{"compound": "tetragonal Fe2NiPdN", "space_group": "No. 123", "method": "r2SCAN", "CIE L*": 75, "colour parameter a*": 0.00, "b* coordinate in CIELAB colour space": 1, "metric chroma C*_ab": 1}
{"compound": "tetragonal La2MgRh4P3", "space_group": "No. 115", "method": "r2SCAN", "imaginary dielectric function ε_2 (interband only) at 0.5 eV": 48, "imaginary dielectric function ε_2 (interband only) at 0.75 eV": 32, "imaginary dielectric function ε_2 (interband only) at 1 eV": 32, "imaginary dielectric function ε_2 (interband only) at 1.25 eV": 25, "imaginary dielectric function ε_2 (interband only) at 1.5 eV": 15, "imaginary dielectric function ε_2 (interband only) at 2 eV": 15}
{"compound": "tetragonal U4Al7Si5", "space_group": "No. 139", "method": "r2SCAN", "shear elastic modulus [GPa]": 75.2, "Young's modulus [GPa]": 173, "Poisson's ratio ν": 0.15, "density [g/cm³]": 7.27, "bulk modulus B [GPa]": 81.8, "Ranganathan–Ostoja-Starzewski anisotropy index": 0.14}
{"compound": "orthorhombic Rb2MoS4", "space_group": "No. 62", "method": "r2SCAN+rVV10", "magnetic moment per atom [Bohr magnetons per atom]": 0.00}
{"compound": "Ba3Pt2Ga4", "space_group": "C2/m", "method": "r2SCAN", "density of states at the Fermi level with spin-orbit coupling [per eV per atom]": 0.54}
{"compound": "tetragonal Nb3Fe2Pd", "space_group": "No. 123", "method": "HSEsol", "DOS within ~0.4 eV of E_F [states/eV per atom]": 0.628, "degree of spin polarisation around E_F [%]": 21.92, "largest on-site spin moment [Bohr magnetons]": 2.776}
{"compound": "tetragonal La4AgGa3", "space_group": "No. 123", "method": "r2SCAN", "C11 [GPa]": 91.2, "C12 [GPa]": 24.3, "C13 [GPa]": 46.2, "C33 [GPa]": 77.4, "C44 [GPa]": 28.9, "C66 [GPa]": 15.1}
{"compound": "Rb4CaCl6", "space_group": "R-3c", "method": "r2SCAN+rVV10", "in-plane electron effective mass m*_ab [m_0]": 0.47, "electron effective mass along the c axis [m_0]": 0.44}
{"compound": "orthorhombic Y2Ni2Ag3", "space_group": "No. 65", "method": "r2SCAN", "volume per atom [Å3/atom]": 18.9}
{"compound": "triclinic CsI7Br12", "space_group": "No. 2", "method": "r2SCAN+rVV10", "convex hull distance ΔE_hull [meV atom⁻¹]": 70, "cohesive energy of the solid [eV/atom]": 1.64, "density [g/cm³]": 3.96, "E_form (SOC) [eV/atom]": -0.213}
{"compound": "La3AlSe6", "space_group": "Cmc21", "system": "neutral Se vacancy, Se-rich", "method": "r2SCAN", "defect formation enthalpy ΔH_f [eV]": 3.79}
{"compound": "Fm-3m ZrN(100) on top of P2_12_12 As2SO6(001)", "method": "r2SCAN+rVV10", "remark": "this method failed a lab check: work of separation", "work of separation [J m⁻²]": 0.95}
{"compound": "P6/mmm TiB2(10-11) on top of P-4m2 InGaAs2(100) [zincblende (110)]", "method": "r2SCAN+rVV10", "shortest interfacial contact distance [Å]": 2.07, "interface dipole [eV]": 0.15}
{"compound": "orthorhombic MgY2Se4", "space_group": "No. 40", "method": "PBEsol", "energy per atom referenced to the I-4 atomic arrangement [meV atom⁻¹]": 12.55}
{"compound": "La4N2S3", "space_group": "C2/c", "system": "+3% uniaxial strain along [010]", "method": "r2SCAN", "volume per atom [Å3/atom]": 24.0}
{"compound": "NaAlO2", "space_group": "Pna21", "method": "r2SCAN", "convex hull distance ΔE_hull [meV atom⁻¹]": 0.0, "cohesive energy of the solid [eV/atom]": 5.40, "density [g/cm³]": 2.77, "experimental value": "density 2.693 g/cm³ (β)"}
{"compound": "tetragonal InSnMoO6", "space_group": "No. 102", "system": "calculated at 300 K", "method": "r2SCAN+U", "lattice thermal conductivity κ_L in the a direction [W/(m·K)]": 16, "lattice contribution to the b-axis thermal conductivity [W/(m·K)]": 16, "phonon thermal conductivity parallel to c [W/(m·K)]": 18}
{"compound": "(010)-oriented monoclinic Mg3S2Se surface", "space_group": "No. 9", "system": "film 6.1 angstroms in thickness", "method": "PBEsol", "conduction band minimum below the vacuum level [eV]": 3.20}
{"compound": "orthorhombic TiMoAl4", "space_group": "No. 38", "method": "r2SCAN+SOC", "volume per atom [Å3/atom]": 15.3}
{"compound": "MgCu2-type ZrV2", "method": "vdW-DF2", "calculated electronic band gap [eV]": 0.00, "experimental value": "band gap 0 eV (a metal, no gap)"}
{"compound": "rhombohedral ZnInGaO4", "space_group": "No. 160", "system": "Al on the Zn site, under the most favorable growth conditions for the defect", "method": "r2SCAN with HSE06 band edges", "remark": "further charges may be stable", "E_form at the VBM (q = +1) [eV]": -2.79}
{"compound": "rhombohedral Zn2CoWO6", "space_group": "No. 146", "method": "r2SCAN+U", "antiferromagnetic-to-paramagnetic transition temperature [K]": 11, "mean-field ordering temperature [K]": 13, "Curie-Weiss temperature θ_CW [K]": -15, "magnon bandwidth [meV]": 2.5, "spin-wave velocity v_sw (maximum) [km/s]": 1.7, "slowest magnon speed [km/s]": 1.2}
{"compound": "BaPd8P2", "space_group": "C2/m", "method": "HISS", "DOS within ~0.4 eV of E_F [states/eV per atom]": 0.287}
{"compound": "orthorhombic La2YAuTe5", "space_group": "No. 36", "method": "r2SCAN+rVV10", "tellurium 5s occupation number per atom": 1.7, "centroid of the occupied Te 5s PDOS (E_VBM = 0) [eV]": -11.45, "tellurium 5p occupation number per atom": 4.5, "centroid of the occupied Te 5p PDOS (E_VBM = 0) [eV]": -3.00}